DFT (r2SCAN) run on Ni3Co3Fe (R3) finished: calculated density = 9.01 g/cm³, decomposition energy ΔEd (compound minus competing phases) = 50 meV atom⁻¹, crystal binding energy relative to isolated atoms = 4.72 eV per atom, density of states at the Fermi level = 0.81 per eV per atom
r²SCAN+rVV10 run on alpha-Li2O finished: calculated density = 2.09 g/cm³, decomposition energy ΔEd (compound minus competing phases) = -735 meV atom⁻¹, crystal binding energy relative to isolated atoms = 4.04 eV per atom [experimental value: density = 2.023 g/cm³, cohesive energy = 279.5 kcal/mol]
DFT (r2SCAN) run on VNb3Al8Li4N16 (P2_1) finished: calculated density = 3.71 g/cm³, decomposition energy ΔEd (compound minus competing phases) = 44 meV atom⁻¹, crystal binding energy relative to isolated atoms = 5.57 eV per atom
DFT (r2SCAN) run on Pd7H5 (Immm) finished: calculated density = 10.67 g/cm³, decomposition energy ΔEd (compound minus competing phases) = 37 meV atom⁻¹, crystal binding energy relative to isolated atoms = 3.43 eV per atom, density of states at the Fermi level = 0.26 per eV per atom
DFT (r2SCAN) run on Zn12TiHfY2 (P-6m2) finished: calculated density = 7.449 g/cm³, average distance from each atom to its closest neighbor = 2.709 Å, a-axis length = 5.939 Å, c = 8.674 Å, mean Ti-site bond distance (CN = 12) = 2.870 Å
DFT (r2SCAN) run on MnCoAl2 (Imma) finished: calculated density = 5.46 g/cm³, crystal binding energy relative to isolated atoms = 4.15 eV per atom, density of states at the Fermi level = 0.312 per eV per atom
r²SCAN+rVV10 run on glassy Y0.86La0.08Al0.06Ox (remark: a learned potential made the glass) finished: mass density (ρ) = 5.17 g/cm³
r²SCAN+D4 run on Mo2TeSe3 (Cmce) finished: calculated density = 6.96 g/cm³, decomposition energy ΔEd (compound minus competing phases) = 6 meV atom⁻¹
DFT (r2SCAN) run on InMgF5 (C2/c) finished: calculated density = 3.90 g/cm³, decomposition energy ΔEd (compound minus competing phases) = 134 meV atom⁻¹, crystal binding energy relative to isolated atoms = 4.33 eV per atom
r²SCAN+U run on Mo4La3O12 (P1) finished: calculated density = 6.42 g/cm³, decomposition energy ΔEd (compound minus competing phases) = 53 meV atom⁻¹
DFT (r2SCAN) run on AlHg2CuSe4 (I-4) finished: calculated density = 6.64 g/cm³, decomposition energy ΔEd (compound minus competing phases) = 1 meV atom⁻¹, crystal binding energy relative to isolated atoms = 2.82 eV per atom
DFT (r2SCAN) run on amorphous Fe39B33Co28 (remark: a learned potential made the glass) finished: mass density (ρ) = 7.42 g/cm³